Calculated properties

We ran r²SCAN on BiF7Hg2 (Cc) and found that its theoretical density is 8.92 g/cc, its energy relative to competing phases is 29 meV/atom and its cohesive energy of the solid is 2.92 eV/atom. When CuGaPt2 (P4/mmm) is calculated with isotropic Eliashberg theory in PBEsol, the superconducting critical temperature Tc from the isotropic Eliashberg equations is 0.0 K. We ran PET-OMat-S (machine-learned potential) on a GST124(10-11) slab (R-3m) (t_film = 11.0 Å) and found that its specific surface energy is 0.19 J/m2. When Ba3Fe2RhO9 (P63mc) is calculated with r2SCANh, the calculated smallest direct gap is 0.89 eV and the theoretical density is 6.59 g/cc. When AlC3NSi3 (C222_1) is calculated with r2SCAN+D4, the theoretical density is 3.25 g/cc and the energy relative to competing phases is 79 meV/atom. We ran HSE on BSeF (Amm2) and found that its calculated band-gap energy is 2.93 eV. We ran r2SCAN+rVV10 on HgMoTe (Fmmm) and found that its magnetization M is 0.00 μB per atom. We ran GGA-PBEsol on CoO2Pt (R-3m) and found that its volume is 10.1 Å³ per atom.